Calculated properties

With HSE06, we obtain for the Be–Be complex (Be(Ga)–Be(Ga)) in wurtzite GaN in P6_3mc, hexagonal a charge-state transition level (2-/-) referenced to the VBM of 1.24 eV and a charge-state transition level (2-/-) under the CBM of 1.96 eV.